Simulation summary

Calculations on rhombohedral Mg2Cr3TiS8 (space group No. 166) with r2SCAN meta-GGA yield a total spin moment of 10.00 μB/formula unit.
With r2SCAN meta-GGA, we obtain for Cu2HgGeSeS3 (space group Cm) a total spin moment of 0.00 μB/formula unit.
With r2SCAN meta-GGA, we obtain for SrB2O2S2 (space group C2/c) a total spin moment of 0.00 μB/formula unit.
Calculations on orthorhombic TaPd2Ge3 (space group No. 19) with r2SCAN meta-GGA yield a total spin moment of 0.00 μB/formula unit.
With r2SCAN+rVV10, we obtain for tetragonal Ba2Ca2Bi2O (space group No. 139) a total spin moment of 0.00 μB/formula unit.
With HISS, we obtain for K2MnHgCl6 (space group P-1) (remark: not the ground state) a total spin moment of 5.0 μB/formula unit.
Calculations on monoclinic LaMgNiN3 (space group No. 11) with r2SCAN meta-GGA (remark: the magnetic order is undecided) yield a total spin moment of 1.00 μB/formula unit.
Calculations on MgMnSc4Se8 (space group F-43m) with DFT (PBEsol) yield a total spin moment of 5.00 μB/formula unit.
With HSE06 hybrid DFT, we obtain for tetragonal CdFe2O4 (space group No. 141) a total spin moment of 0.00 μB/formula unit.
Calculations on BaIrRhO6 (space group P-31m) with DFT-LDA yield a total spin moment of 0.00 μB/formula unit.
Calculations on rhombohedral Th2Co12Ni5 (space group No. 166) with r2SCAN meta-GGA yield a total spin moment of 21.83 μB/formula unit.
Calculations on Y3Pt4 (space group R-3) with r2SCAN meta-GGA yield a total spin moment of 0.00 μB/formula unit.
With optPBE-vdW, we obtain for orthorhombic MnFe14Al (space group No. 65) a total spin moment of 29.49 μB/formula unit.
Calculations on orthorhombic GdAgTi2O6 (space group No. 36) with r2SCAN meta-GGA yield a total spin moment of 0.00 μB/formula unit.
Calculations on hexagonal WNiP2 (space group No. 194) with r2SCAN meta-GGA yield a total spin moment of 0.00 μB/formula unit.
With r2SCAN+rVV10, we obtain for BaPb2(PF6)F5 (space group P-1) a total spin moment of 0.00 μB/formula unit.